Simulation summary

At the r2SCAN+rVV10 level, GeSb2Se4 (#166) shows a cell volume (hexagonal axes, Z = 3) of 538.4 Å³.